Nb4AuC2S in P-6m2 by r2SCAN → nearest-neighbour Nb–C distance 2.17 angstrom, nearest-neighbour Nb–S distance 2.58 angstrom, nearest-neighbour Nb–Au distance 2.90 angstrom